Calculated properties

At the DFT (PBEsol) level, Pt4ZnAlSi [P4/mmm] shows a ρ_ph(300 K) along the highest-conductivity axis, with SOC of 3.71 micro-ohm cm, an anisotropy of the resistivity tensor (largest/smallest eigenvalue) with spin-orbit effects of 1.73, a phonon-limited resistivity at 77 K from the Ziman formula, including spin-orbit coupling of 0.90 micro-ohm cm, a relative temperature coefficient of the electron-phonon resistivity, d(ln ρ)/dT, at 300 K with spin-orbit coupling (SOC) of 0.363 % per K, a Drude relaxation time at 300 K with spin-orbit coupling of 24.3 fs and a PBEsol plasma energy including spin-orbit coupling of 6.24 eV. According to DFT (PBEsol), Bi2Pd [I4/mmm] has a ρ_ph(300 K) along the highest-conductivity axis, with SOC of 52.37 micro-ohm cm, an anisotropy of the resistivity tensor (largest/smallest eigenvalue) with spin-orbit effects of 1.41, a phonon-limited resistivity at 77 K from the Ziman formula, including spin-orbit coupling of 13.73 micro-ohm cm, a relative temperature coefficient of the electron-phonon resistivity, d(ln ρ)/dT, at 300 K with spin-orbit coupling (SOC) of 0.337 % per K, a Drude relaxation time at 300 K with spin-orbit coupling of 3.3 fs and a PBEsol plasma energy including spin-orbit coupling of 5.03 eV.